formula & symmetry & functional & lowest polar vibration [cm⁻¹] \\
\hline
CrVO₄ & C2/m, no. 12 & derived from displacements and Berry phases for the dielectric response (r2SCAN+U) & 93 \\